Q: What does optB86b-vdW give for the (11-20) surface of LiAuH2 [R-3m] (4.7 Å film) (remark: doubtful: it includes the strain energy of another functional's geometry)?
A: The surface energy σ is 0.5 J/m².

Task: estimate the r2SCAN result for B2 MgAu [Pm-3m].
Answer: superconducting gap Δ 0.020 meV, London length λ<sub>L</sub> 26 nm, SC coherence length (ξ) 11000 nm, phonon-enhanced Sommerfeld coefficient 1.7 mJ/(K² mol of formula units), density of states at the Fermi level for both spins 0.26 per eV per atom and ħω_p 9.0 eV

Task: estimate the PET-MAD-S 1.6 (machine-learned potential) result for NaMgP [R-3m].
Answer: mean κ<sub>lat</sub> (T = 300 K) 7.257 W m⁻¹ K⁻¹, lattice contribution to the thermal conductivity normal to the c axis at 300 K 8.108 W m⁻¹ K⁻¹, c-axis lattice thermal conductivity at 300 K 5.555 W m⁻¹ K⁻¹ and directionally averaged lattice thermal conductivity at 300 K without isotope scattering 7.330 W m⁻¹ K⁻¹

Q: What does HSE06+SOC give for electrons in Hf(SO4)2 [Pnma]?
A: The peak thermoelectric power factor per relaxation time at 300 K is 14 ×10¹⁰ W/(m K² s), the peak thermoelectric power factor per relaxation time at 600 K is 25 ×10¹⁰ W/(m K² s) and the peak thermoelectric power factor per relaxation time at 900 K is 29 ×10¹⁰ W/(m K² s).